First-principles data

Cs2Cr2Cl5F (No. 9)
functional: r²SCAN+U+rVV10
volume of the conventional unit cell: 1016 Å³
number of formula units Z: 4

CuAgHgSnSe2Te2 (No. 5)
functional: r2SCAN
volume of the conventional unit cell (Z = 2): 466.5 Å³

Ce2Co15Ga2 (No. 166)
functional: r2SCAN
volume of the conventional unit cell (hexagonal axes, 57 atoms): 742.7 Å³

GaGe (I-4m2)
functional: PBEsol
volume of the conventional unit cell (Z = 2): 72.59 Å³
volume per atom: 18.15 Å³

almandine garnet Fe3Al2Si3O12
functional: PBEsol
volume of the conventional unit cell: 1515 Å³
number of atoms in the cell: 160
volume per atom: 9.470 Å³

La3RuAl2O9 (No. 65)
functional: PBEsol
volume of the conventional unit cell (30 atoms): 335.0 Å³
volume per atom: 11.17 Å³

ScZrAu2 (No. 123)
functional: r2SCAN
volume of the conventional unit cell: 78.88 Å³
number of atoms in the cell: 4
volume per atom: 19.72 Å³

Rb2Pd3Se4 (No. 69)
functional: r²SCAN+rVV10
volume of the conventional unit cell: 947.5 Å³
number of atoms in the cell: 36
volume per atom: 26.32 Å³